First-principles data

[DD-RSH-CAM] CaMg(AsO4)F in C2/c, Mg vacancy: (3+/2+) charge transition level above the VBM = 1.94 eV, (3+/2+) charge transition level below the CBM = 6.90 eV, (2+/2−) charge transition level above the VBM = 3.42 eV, (2+/2−) charge transition level below the CBM = 5.41 eV
[r2SCAN with HSE06 band edges] cubic ZnIn2S4 in Fd-3m, Mg on In's site (remark: further charges may be stable): acceptor ionization energy (0/−) = 0.39 eV, (0/−) charge transition level below the CBM = 1.97 eV
[r2SCAN with HSE06 band edges] sinoite (Si2ON2), O interstitial (O_i) (remark: further charges may be stable): (0/2−) charge transition level above the VBM = 2.98 eV, (0/2−) charge transition level below the CBM = 3.63 eV
[HSE06] Al2SrSe4 in Cccm, substitutional N on the Se site (N_Se), 8l site at (0.24, 0.92, 0) (remark: further charges may be stable): (+/−) charge transition level above the VBM = 0.82 eV, (+/−) charge transition level below the CBM = 3.28 eV
[DD-RSH-CAM] SnF4 in I4/mmm, substitutional Ga on the Sn site (Ga_Sn) (remark: further charges may be stable): (+/0) charge transition level above the VBM = 2.23 eV, donor ionization energy (+/0) = 7.31 eV, acceptor ionization energy (0/−) = 4.39 eV, (0/−) charge transition level below the CBM = 5.14 eV
[HSE06] Cu6NbVTe8 in P-42m, Si on V's site: acceptor ionization energy (0/−) = 0.24 eV, (0/−) charge transition level below the CBM = 1.11 eV
[r2SCAN+rVV10 with HSE06 band edges] BaAgSb in P63/mmc, Te on Sb's site: (+/0) charge transition level above the VBM = 0.49 eV, donor ionization energy (+/0) = 0.01 eV
[HSE06] WSeS in P-3m1, W monovacancy (V_W): acceptor ionization energy (0/−) = 0.46 eV, (0/−) charge transition level below the CBM = 0.93 eV, (−/2−) charge transition level above the VBM = 1.02 eV, (−/2−) charge transition level below the CBM = 0.37 eV
[HSE06] amorphous Hf2Si2O5N2, Zr on Hf's site, mean over sites (remark: this method failed its lab check in oxides; a learned potential made the glass; the carrier often lies away from the defect): (+/0) charge transition level above the VBM = 0.73 eV, donor ionization energy (+/0) = 3.65 eV
[DD-RSH-CAM] Sc2Se3O10 in P21/c, substitutional Cl on the O site (Cl_O), reduced coordinates (0.23, 0.53, 0.48), position 4e: (+/0) charge transition level above the VBM = 3.78 eV, donor ionization energy (+/0) = 3.96 eV, acceptor ionization energy (0/−) = 4.80 eV, (0/−) charge transition level below the CBM = 2.94 eV
[r2SCAN with HSE06 band edges] Al2BeSiN4 in I-42m, Al monovacancy (V_Al): (2−/3−) charge transition level above the VBM = 3.71 eV, (2−/3−) charge transition level below the CBM = 0.98 eV
[HSE06] AcScF6 in R-3, interstitial F: (+/0) charge transition level above the VBM = 0.95 eV, donor ionization energy (+/0) = 8.08 eV, acceptor ionization energy (0/−) = 2.35 eV, (0/−) charge transition level below the CBM = 6.69 eV
[HSE06] TaInSr2O6 in C2/m, substitutional Sn on the In site (Sn_In): (+/−) charge transition level above the VBM = 4.62 eV, (+/−) charge transition level below the CBM = 1.10 eV
[r2SCAN with HSE06 band edges] Sr2BN2F in Pnma, substitutional C on the N site (C_N), crystallographic site 4c, frac. coords. [0.15, 0.25, 0.93]: (+/0) charge transition level above the VBM = 0.60 eV, donor ionization energy (+/0) = 3.14 eV, acceptor ionization energy (0/−) = 1.66 eV, (0/−) charge transition level below the CBM = 2.08 eV
[HSE06] diamond cubic Si in Fd-3m, Pt on Si's site next to interstitial F: (+/0) charge transition level above the VBM = 0.68 eV, donor ionization energy (+/0) = 0.46 eV, acceptor ionization energy (0/−) = 0.75 eV, (0/−) charge transition level below the CBM = 0.39 eV
[DD-RSH-CAM] Zn3As2O8 in P21/c, substitutional Li on the Zn site (Li_Zn), reduced coordinates (0.02, 0.14, 0.61), position 4e (remark: further charges may be stable): acceptor ionization energy (0/−) = 1.27 eV, (0/−) charge transition level below the CBM = 5.46 eV